Calculated properties

FeZr6S2 [Pnnm]
functional: r2SCAN meta-GGA
energy above the ground-state hull: 13 meV/atom
cohesion energy: 5.82 eV atom⁻¹
N(E_F): 0.71 per eV per atom
Sommerfeld constant without mass enhancement: 15.12 mJ/(mol K²)
volumetric mass density: 6.43 g cm⁻³

WFe4Pd [F-43m]
functional: r2SCAN meta-GGA
energy above the ground-state hull: 158 meV/atom
cohesion energy: 5.01 eV atom⁻¹
N(E_F): 0.69 per eV per atom
Sommerfeld constant without mass enhancement: 9.78 mJ/(mol K²)
volumetric mass density: 11.21 g cm⁻³
formation enthalpy with spin-orbit coupling: 0.118 eV atom⁻¹

SnTi4C2As [P-6m2]
functional: r2SCAN meta-GGA
energy above the ground-state hull: 20 meV/atom
cohesion energy: 5.93 eV atom⁻¹
N(E_F): 0.29 per eV per atom
Sommerfeld constant without mass enhancement: 5.52 mJ/(mol K²)
volumetric mass density: 6.03 g cm⁻³
formation enthalpy with spin-orbit coupling: -0.914 eV atom⁻¹

PdN2Se [Cmcm]
functional: r2SCAN+rVV10
energy above the ground-state hull: 118 meV/atom
cohesion energy: 4.28 eV atom⁻¹
N(E_F): 0.16 per eV per atom
Sommerfeld constant without mass enhancement: 1.48 mJ/(mol K²)
volumetric mass density: 3.83 g cm⁻³

Al12Ti17 [I-43m]
functional: r2SCAN meta-GGA
energy above the ground-state hull: 23 meV/atom
cohesion energy: 4.60 eV atom⁻¹
N(E_F): 0.48 per eV per atom
Sommerfeld constant without mass enhancement: 33.1 mJ/(mol K²)
volumetric mass density: 3.92 g cm⁻³

Sn6Fe4Mg [I-42m]
functional: r2SCAN meta-GGA
energy above the ground-state hull: 172 meV/atom
cohesion energy: 3.49 eV atom⁻¹
N(E_F): 0.42 per eV per atom
Sommerfeld constant without mass enhancement: 10.9 mJ/(mol K²)
volumetric mass density: 7.31 g cm⁻³
formation enthalpy with spin-orbit coupling: 0.138 eV atom⁻¹

Al11Ni4 [P-1]
functional: r2SCAN meta-GGA
energy above the ground-state hull: 83 meV/atom
cohesion energy: 4.23 eV atom⁻¹
N(E_F): 0.30 per eV per atom
Sommerfeld constant without mass enhancement: 10.8 mJ/(mol K²)
volumetric mass density: 4.27 g cm⁻³

AlCoCe [C2/m]
functional: r2SCAN meta-GGA
energy above the ground-state hull: 0.0 meV/atom
cohesion energy: 4.56 eV atom⁻¹
N(E_F): 0.71 per eV per atom
Sommerfeld constant without mass enhancement: 4.98 mJ/(mol K²)
volumetric mass density: 6.79 g cm⁻³

CaAu3Si [P4/nmm]
functional: r2SCAN meta-GGA
energy above the ground-state hull: 5 meV/atom
cohesion energy: 3.96 eV atom⁻¹
N(E_F): 0.41 per eV per atom
Sommerfeld constant without mass enhancement: 4.75 mJ/(mol K²)
volumetric mass density: 10.74 g cm⁻³
formation enthalpy with spin-orbit coupling: -0.567 eV atom⁻¹

PtPdEu [Imma]
functional: r2SCAN meta-GGA
energy above the ground-state hull: 0.0 meV/atom
cohesion energy: 4.90 eV atom⁻¹
N(E_F): 0.85 per eV per atom
Sommerfeld constant without mass enhancement: 6.03 mJ/(mol K²)
volumetric mass density: 12.94 g cm⁻³
formation enthalpy with spin-orbit coupling: -0.904 eV atom⁻¹

InNb [I4/mmm]
functional: r2SCAN meta-GGA
energy above the ground-state hull: 61 meV/atom
cohesion energy: 4.47 eV atom⁻¹
N(E_F): 0.74 per eV per atom
Sommerfeld constant without mass enhancement: 3.48 mJ/(mol K²)
volumetric mass density: 8.09 g cm⁻³

IrNi2Co [Pmm2]
functional: r2SCAN meta-GGA
energy above the ground-state hull: 40 meV/atom
cohesion energy: 5.27 eV atom⁻¹
N(E_F): 1.06 per eV per atom
Sommerfeld constant without mass enhancement: 10.00 mJ/(mol K²)
volumetric mass density: 13 g cm⁻³
formation enthalpy with spin-orbit coupling: 0.010 eV atom⁻¹

AlCr4V [P4/mmm]
functional: r2SCAN meta-GGA
energy above the ground-state hull: 65 meV/atom
cohesion energy: 3.76 eV atom⁻¹
N(E_F): 0.51 per eV per atom
Sommerfeld constant without mass enhancement: 7.20 mJ/(mol K²)
volumetric mass density: 5.95 g cm⁻³

Hf2AuSi2 [P4/mbm]
functional: r2SCAN meta-GGA
energy above the ground-state hull: 57 meV/atom
cohesion energy: 5.75 eV atom⁻¹
N(E_F): 0.38 per eV per atom
Sommerfeld constant without mass enhancement: 4.50 mJ/(mol K²)
volumetric mass density: 12.04 g cm⁻³
formation enthalpy with spin-orbit coupling: -0.666 eV atom⁻¹

NiCo5Hf6 [Immm]
functional: r2SCAN meta-GGA
energy above the ground-state hull: 34 meV/atom
cohesion energy: 5.93 eV atom⁻¹
N(E_F): 0.52 per eV per atom
Sommerfeld constant without mass enhancement: 14.8 mJ/(mol K²)
volumetric mass density: 12.4 g cm⁻³
formation enthalpy with spin-orbit coupling: -0.403 eV atom⁻¹

ScHfPt [Pnma]
functional: r2SCAN meta-GGA
energy above the ground-state hull: 0.0 meV/atom
cohesion energy: 6.36 eV atom⁻¹
N(E_F): 0.55 per eV per atom
Sommerfeld constant without mass enhancement: 3.90 mJ/(mol K²)
volumetric mass density: 11.32 g cm⁻³
formation enthalpy with spin-orbit coupling: -1.013 eV atom⁻¹

Pt2Sc2La [I4/mmm]
functional: r2SCAN meta-GGA
energy above the ground-state hull: 41 meV/atom
cohesion energy: 5.77 eV atom⁻¹
N(E_F): 1.26 per eV per atom
Sommerfeld constant without mass enhancement: 14.80 mJ/(mol K²)
volumetric mass density: 8.99 g cm⁻³
formation enthalpy with spin-orbit coupling: -1.092 eV atom⁻¹

CrP4 [C2/c]
functional: r2SCAN meta-GGA
energy above the ground-state hull: 19 meV/atom
cohesion energy: 3.71 eV atom⁻¹
N(E_F): 0.19 per eV per atom
Sommerfeld constant without mass enhancement: 2.25 mJ/(mol K²)
volumetric mass density: 3.73 g cm⁻³

Ga2Ag7Mg3 [I4/mmm]
functional: r2SCAN meta-GGA
energy above the ground-state hull: 14 meV/atom
cohesion energy: 2.69 eV atom⁻¹
N(E_F): 0.27 per eV per atom
Sommerfeld constant without mass enhancement: 7.7 mJ/(mol K²)
volumetric mass density: 7.75 g cm⁻³

La2BaP [R3m]
functional: r2SCAN+rVV10
energy above the ground-state hull: 85 meV/atom
cohesion energy: 4.39 eV atom⁻¹
N(E_F): 1.07 per eV per atom
Sommerfeld constant without mass enhancement: 10.12 mJ/(mol K²)
volumetric mass density: 4.65 g cm⁻³

Al3Cu2NiTi2Sc [Amm2]
functional: r2SCAN meta-GGA
energy above the ground-state hull: 40 meV/atom
cohesion energy: 4.52 eV atom⁻¹
N(E_F): 0.59 per eV per atom
Sommerfeld constant without mass enhancement: 12.51 mJ/(mol K²)
volumetric mass density: 5.00 g cm⁻³

Sc8As3PTe4 [R-3m]
functional: r2SCAN meta-GGA
energy above the ground-state hull: 38 meV/atom
cohesion energy: 4.86 eV atom⁻¹
N(E_F): 0.47 per eV per atom
Sommerfeld constant without mass enhancement: 17.8 mJ/(mol K²)
volumetric mass density: 5.15 g cm⁻³
formation enthalpy with spin-orbit coupling: -1.522 eV atom⁻¹

Rh2Ga9 [P21/c]
functional: r2SCAN meta-GGA
energy above the ground-state hull: 8 meV/atom
cohesion energy: 3.65 eV atom⁻¹
N(E_F): 0.22 per eV per atom
Sommerfeld constant without mass enhancement: 5.6 mJ/(mol K²)
volumetric mass density: 7.71 g cm⁻³
expt.: Rh2Ga9 (Rh2Ga9 type, Pc): Sommerfeld coefficient 7.6 mJ/(mol K²)

Sn3Au4AgBa2 [P-4m2]
functional: r2SCAN meta-GGA
energy above the ground-state hull: 4 meV/atom
cohesion energy: 3.64 eV atom⁻¹
N(E_F): 0.39 per eV per atom
Sommerfeld constant without mass enhancement: 9.3 mJ/(mol K²)
volumetric mass density: 9.82 g cm⁻³
formation enthalpy with spin-orbit coupling: -0.605 eV atom⁻¹